Simulation summary

BaAgSeF (P4/nmm), bromine-for-selenium substitution, Δμ at the growth limit of lowest defect ΔHf
functional: r²SCAN with HSE06 band edges
remark: further charges may be stable
defect formation energy at the valence band maximum (q = -1): 4.06 eV

neodymium iodate (Nd(IO3)3) (P2_1/c), hydrogen at an interstitial site, in equilibrium with the competing phases the host would decompose into
functional: r²SCAN with HSE06 band edges
remark: further charges may be stable
defect formation energy at the valence band maximum (q = +1): -1.24 eV
defect formation energy at the valence band maximum (q = 0): 2.10 eV
defect formation energy at the valence band maximum (q = -1): 5.35 eV

Sc2S3 (Fddd), F on S's site, site 16e at 0.37 0.12 0.12, in the growth that favours it most
functional: r²SCAN with HSE06 band edges
remark: further charges may be stable
defect formation energy at the valence band maximum (q = +1): -0.80 eV
defect formation energy at the valence band maximum (q = 0): 1.17 eV

SrGa12O19 (P63/mmc), Ga vacancy, site 2a at 0 0 0, in the growth that favours it most
functional: r²SCAN with HSE06 band edges
remark: further charges may be stable; By its imaginary polar vibration the perfect crystal would distort at 0 K, and these numbers are for the undistorted form
defect formation energy at the valence band maximum (q = +1): 6.03 eV
defect formation energy at the valence band maximum (q = -1): 6.84 eV
defect formation energy at the valence band maximum (q = -2): 7.45 eV
defect formation energy at the valence band maximum (q = -3): 8.99 eV

BaPt2S3 (P4_12_12), yttrium-for-barium substitution, Δμ at the growth limit of lowest defect ΔHf
functional: r²SCAN with HSE06 band edges
defect formation energy at the valence band maximum (q = +1): 0.95 eV
defect formation energy at the valence band maximum (q = 0): 2.97 eV

potassium orthostannate (K4SnO4) (P-1), aluminum-for-tin substitution, Δμ at the growth limit of lowest defect ΔHf
functional: r²SCAN with HSE06 band edges
defect formation energy at the valence band maximum (q = -1): 2.76 eV

Ca5Si2N6 (C2/m), S on N's site, site 4i at 0.36 0 0.07, in the growth that favours it most
functional: r²SCAN with HSE06 band edges
defect formation energy at the valence band maximum (q = +1): 0.14 eV
defect formation energy at the valence band maximum (q = 0): 2.93 eV
defect formation energy at the valence band maximum (q = -1): 5.01 eV

γ-Ba4Ta2O9 (P6_3/m), molybdenum-for-tantalum substitution, Δμ at the growth limit of lowest defect ΔHf
functional: r²SCAN with HSE06 band edges
defect formation energy at the valence band maximum (q = +1): -3.16 eV
defect formation energy at the valence band maximum (q = 0): 0.33 eV
defect formation energy at the valence band maximum (q = -1): 4.64 eV
defect formation energy at the valence band maximum (q = -2): 9.39 eV
defect formation energy at the valence band maximum (q = -3): 14.96 eV

rock-salt barium telluride, yttrium-for-barium substitution, Δμ at the growth limit of lowest defect ΔHf
functional: r²SCAN+rVV10 with HSE06 band edges
defect formation energy at the valence band maximum (q = +1): -1.73 eV
defect formation energy at the valence band maximum (q = 0): 0.53 eV

Sr3P6O6N8 (P-3), missing strontium atom, 2d site at fractional coordinates 1/3, 2/3, 0.12, in equilibrium with the competing phases the host would decompose into
functional: r²SCAN with HSE06 band edges
defect formation energy at the valence band maximum (q = 0): 5.62 eV
defect formation energy at the valence band maximum (q = -1): 6.42 eV
defect formation energy at the valence band maximum (q = -2): 7.43 eV

M-yttrium tantalate (C2/c), yttrium self-interstitial, Δμ at the growth limit of lowest defect ΔHf
functional: r²SCAN with HSE06 band edges
defect formation energy at the valence band maximum (q = +3): -6.06 eV
defect formation energy at the valence band maximum (q = +2): -2.36 eV
defect formation energy at the valence band maximum (q = +1): 1.76 eV
defect formation energy at the valence band maximum (q = 0): 6.49 eV

C6H4CsNO3 (P2_1/c), chlorine-for-oxygen substitution, Wyckoff 4e, x = 0.14, y = 0.49, z = 0.16, equilibrated with the competing phases the compound would decompose into
functional: r²SCAN+rVV10 with HSE06 band edges
remark: further charges may be stable
defect formation energy at the valence band maximum (q = 0): 2.80 eV